Computed values

When ErCo(CN)6 (P63/mmc) is calculated with DFT-r2SCAN, the number of electrons in occupied 5d states per Er atom is 1.2, the mean energy of the filled erbium 5d states measured from the valence band edge is -3.40 eV, the number of electrons in occupied 3d states per Co atom is 7.6, the mean energy of the filled cobalt 3d states measured from the valence band edge is -1.66 eV, the number of electrons in occupied 2p states per C atom is 2.4 and the mean energy of the filled carbon 2p states measured from the valence band edge is -2.75 eV.
When Rb3AlO3 (C2/m) is calculated with DFT-r2SCAN, the number of electrons in occupied 4p states per Rb atom is 5.9, the mean energy of the filled rubidium 4p states measured from the valence band edge is -10.27 eV, the number of electrons in occupied 3p states per Al atom is 0.8, the mean energy of the filled aluminum 3p states measured from the valence band edge is -2.22 eV, the number of electrons in occupied 2p states per O atom is 5.3 and the mean energy of the filled oxygen 2p states measured from the valence band edge is -1.19 eV.
We ran DFT-r2SCAN on Sr2Pd15Au2 (R-3m) and found that its number of electrons in occupied 4d states per Pd atom is 9.4, its DOS-weighted average of E − E_F over occupied Pd 4d states is -2.42 eV, its number of electrons in occupied 5d states per Au atom is 9.8 and its DOS-weighted average of E − E_F over occupied Au 5d states is -3.93 eV.
When Sc3Ag2Ga4 (C2/m) is calculated with DFT-r2SCAN, the number of electrons in occupied 3d states per Sc atom is 1.8, the DOS-weighted average of E − E_F over occupied Sc 3d states is -2.00 eV, the number of electrons in occupied 4d states per Ag atom is 9.7, the DOS-weighted average of E − E_F over occupied Ag 4d states is -5.63 eV, the number of electrons in occupied 4s states per Ga atom is 1.1 and the DOS-weighted average of E − E_F over occupied Ga 4s states is -7.01 eV.
We ran DFT-r2SCAN on NbMoRh6 (P4/mmm) and found that its number of electrons in occupied 4d states per Nb atom is 4.0, its DOS-weighted average of E − E_F over occupied Nb 4d states is -3.45 eV, its number of electrons in occupied 4d states per Mo atom is 5.0, its DOS-weighted average of E − E_F over occupied Mo 4d states is -3.52 eV, its number of electrons in occupied 4d states per Rh atom is 8.2 and its DOS-weighted average of E − E_F over occupied Rh 4d states is -3.27 eV.
When Hf3RuAl3Si2 (P-62m) is calculated with DFT-r2SCAN, the number of electrons in occupied 3p states per Si atom is 3.0 and the DOS-weighted average of E − E_F over occupied Si 3p states is -4.10 eV.
We ran DFT-r2SCAN on Ba2Au3AlGe4 (P-4m2) and found that its number of electrons in occupied 5p states per Ba atom is 6.0, its DOS-weighted average of E − E_F over occupied Ba 5p states is -13.49 eV, its number of electrons in occupied 5d states per Au atom is 9.6, its DOS-weighted average of E − E_F over occupied Au 5d states is -5.04 eV, its number of electrons in occupied 3p states per Al atom is 2.1 and its DOS-weighted average of E − E_F over occupied Al 3p states is -4.32 eV.
When Hf3Pd2Zn4 (C2/m) is calculated with DFT-r2SCAN, the number of electrons in occupied 5d states per Hf atom is 3.4, the DOS-weighted average of E − E_F over occupied Hf 5d states is -2.31 eV, the number of electrons in occupied 4d states per Pd atom is 9.3, the DOS-weighted average of E − E_F over occupied Pd 4d states is -3.69 eV, the number of electrons in occupied 3d states per Zn atom is 9.9 and the DOS-weighted average of E − E_F over occupied Zn 3d states is -7.52 eV.